Computed values

DFT (r2SCAN) gives LaMn [Pm-3m, no. 221] a magnetic moment of 3.9 μB per formula unit. DFT (r2SCAN) predicts that Na<sub>2</sub>Li<sub>3</sub>Fe<sub>5</sub>O<sub>10</sub> [P-1, no. 2] has a net moment per formula unit of 5.0 μB. DFT (r2SCAN) predicts that Tl2Zn3S4 [C222] has a magnetic moment of 0.00 μB per formula unit. DFT (r2SCAN) predicts that RbHf4Ta2N9 [Cmcm] has a total magnetic moment per formula unit of 0.00 μB. r2SCAN+U predicts that Ba<sub>2</sub>CuTaO<sub>6</sub> [Fm-3m, no. 225] has a magnetic moment of 0.00 μB per formula unit. r2SCAN+U gives rubidium potassium cerium iodide (RbK2CeI6) [R3, #146] a total magnetic moment of 1.0 μB/formula unit. DFT (r2SCAN) gives Mn<sub>2</sub>CoGa [Imm2, no. 44] (remark: the magnetic order is undecided) a total magnetic moment of 0.00 μB/formula unit. DFT-PBE gives VMoC<sub>2</sub> [P6<sub>3</sub>/mmc, no. 194] a total spin moment per formula unit of 0.00 μB.